Calculated properties

hexagonal Al3AsSb2 (space group P63mc)
functional: HISS
volume of the unit cell (12 atoms): 322.1 Å³

tetragonal Mo4Ti (space group I4/m)
functional: EAM (force field)
cell volume: 159.2 Å³
number of atoms in the cell: 10
volume per atom: 15.92 Å³

orthorhombic GaInPSb (space group Pmm2)
functional: SevenNet-0 (machine-learned potential)
unit cell volume: 112.1 Å³
number of formula units Z: 1

rhombohedral Na4H2O (space group R-3m)
functional: rev-vdW-DF2
unit cell volume (hexagonal axes): 326.8 Å³
number of atoms in the cell: 21
volume per atom: 15.56 Å³

orthorhombic Ti2SrBaO6 (space group Amm2)
functional: WC
cell volume V: 246.0 Å³
number of atoms in the cell: 20

Ta5Mo3N8 (space group Amm2)
functional: r2SCAN+SOC
volume of the conventional unit cell (Z = 2): 332.4 Å³
volume per atom: 10.39 Å³

orthorhombic AlGaAs2 (space group Pmn21)
functional: PBEsol+D3
unit cell volume: 181.0 Å³
number of formula units Z: 2

InSnCrF6 (space group P3)
functional: rev-vdW-DF2
conventional cell volume (9 atoms): 143.7 Å³

tetragonal Au2Ag3Sb (space group P4/mmm)
functional: r2SCAN+rVV10
unit cell volume (Z = 1): 112.6 Å³

monoclinic Sb4TeSe5 (space group P21)
functional: r2SCAN+rVV10
unit-cell volume: 591.0 Å³
number of atoms in the cell: 20
volume per atom: 29.55 Å³

monoclinic InMg2CuSe4 (space group Cm)
functional: r2SCAN
unit cell volume: 407.4 Å³
number of atoms in the cell: 16

orthorhombic GeMgSe2 (space group Cmc21)
functional: PET-OMat-S (machine-learned potential)
unit-cell volume: 423.1 Å³
number of formula units Z: 4

orthorhombic Sn3Pb3Cd2S8 (space group Pmm2)
functional: SevenNet-l3i5 (machine-learned potential)
unit-cell volume (Z = 1): 396.8 Å³

tetragonal Ba2As (space group I4/mmm)
functional: r2SCAN
unit cell volume: 455.6 Å³
number of formula units Z: 4
volume per atom: 37.96 Å³

rhombohedral LuCsO2 (space group R-3m)
functional: PET-MAD-S 1.6 (machine-learned potential)
unit-cell volume (hexagonal axes): 211.4 Å³
number of atoms in the cell: 12
volume per atom: 17.62 Å³

orthorhombic GaHgZnV (space group Pmmm)
functional: BEEF-vdW
unit cell volume (Z = 1): 66.06 Å³

PdPtBi (space group I4/mmm)
functional: PBE
cell volume (12 atoms): 237.5 Å³

AmOS (space group Cmce)
functional: r2SCAN
unit cell volume (24 atoms): 425.8 Å³

monoclinic ZnHg2CdTeS3 (space group Cm)
functional: MACE-MPA-0 (machine-learned potential)
unit cell volume: 438.7 Å³
number of formula units Z: 2

orthorhombic B2PAs (space group Pmc21)
functional: r2SCAN
unit cell volume: 101.1 Å³
number of atoms in the cell: 8

kieserite-type FeSO4·H2O
functional: r2SCAN+U
volume of the conventional unit cell: 367.6 Å³
number of atoms in the cell: 36
volume per atom: 10.21 Å³

orthorhombic ScCuPbS3 (space group Cmcm)
functional: r2SCAN
cell volume (Z = 4): 479.3 Å³

Tl3Sr2YO8 (space group P21/m)
functional: r2SCAN
unit cell volume: 414.1 Å³
number of formula units Z: 2
volume per atom: 14.79 Å³

trigonal MgGeNP (space group P3m1)
functional: PBEsol
conventional cell volume (4 atoms): 66.90 Å³
volume per atom: 16.73 Å³